According to GGA-PBEsol, intermetallic Sr<sub>2</sub>AuBi [Fm-3m] has a lowest zone-center optical phonon frequency (negative if imaginary) of 36.42 cm⁻¹, an orientation-averaged linear thermal expansion coefficient α<sub>L</sub>(300 K) of 21.30 ×10⁻⁶ K⁻¹, a mean Gruneisen parameter ⟨γ⟩ (300 K) of 1.916, an isobaric heat capacity at 300 K of 102.04 J/(mol K) and an entropy S at T = 298.15 K of 213.40 J/(mol K).
At the r2SCAN+rVV10 level, monoclinic Rb₂Au₂UTe₄ [No. 12] shows a formation energy relative to the convex hull of 27 meV per atom, a cohesive energy E<sub>c</sub> of 3.66 eV/atom, a N(E<sub>F</sub>) of 0.27 per eV per atom, a γ<sub>band</sub> of 5.76 mJ/(mol K²), a density of 7.10 g/cc and a formation energy with SOC of -0.840 eV/atom.
According to PBEsol+DMFT, the (101) surface of SrNi2Si2 [I4/mmm] (3.7 Å film) has a γ<sub>el</sub> of 5.835 mJ/(mol K²).
At the r²SCAN level, intermetallic Zr<sub>3</sub>Co<sub>8</sub>In [P3m1] shows a formation energy relative to the convex hull of 53 meV per atom, a cohesive energy E<sub>c</sub> of 4.96 eV/atom, a N(E<sub>F</sub>) of 0.96 per eV per atom, a γ<sub>band</sub> of 27.1 mJ/(mol K²) and a density of 8.54 g/cc.
At the PBEsol+DMFT level, lanthanum nickel oxide (LaNiO<sub>2</sub>) [P4/mmm] (under biaxial strain of -3% in the (100) plane) (remark: doubtful: the differences between the cells may be largely numerical noise or rounding) shows a γ<sub>el</sub> of 22.820 mJ/(mol K²).
According to r²SCAN, Ba2Cu3GaSn4 [P-4m2] has a formation energy relative to the convex hull of 65 meV per atom, a cohesive energy E<sub>c</sub> of 3.56 eV/atom, a N(E<sub>F</sub>) of 0.38 per eV per atom, a γ<sub>band</sub> of 9.0 mJ/(mol K²), a density of 6.96 g/cc and a formation energy with SOC of -0.395 eV/atom.
According to GGA-PBEsol, InAl5N6 [R3] has a lowest zone-center optical phonon frequency (negative if imaginary) of 154.0 cm⁻¹, an orientation-averaged linear thermal expansion coefficient α<sub>L</sub>(300 K) of 3.184 ×10⁻⁶ K⁻¹, a mean Gruneisen parameter ⟨γ⟩ (300 K) of 0.754, an isobaric heat capacity at 300 K of 193.9 J/(mol K) and an entropy S at T = 298.15 K of 148.2 J/(mol K).
According to r²SCAN, intermetallic La<sub>6</sub>GaSn [P4/mmm] has a formation energy relative to the convex hull of 47 meV per atom, a cohesive energy E<sub>c</sub> of 4.14 eV/atom, a N(E<sub>F</sub>) of 1.16 per eV per atom, a γ<sub>band</sub> of 21.92 mJ/(mol K²), a density of 6.79 g/cc and a formation energy with SOC of -0.431 eV/atom.